r2SCAN+D4 run on Sr2OTe in P4/nmm finished: cell volume = 215.9 Å³, number of formula units Z = 2